* CuAlF4 (P-43m, No. 215), under 6 GPa: DFT (r2SCAN) (remark: doubtful) hole mass (harmonic mean over directions) 9.009 m_e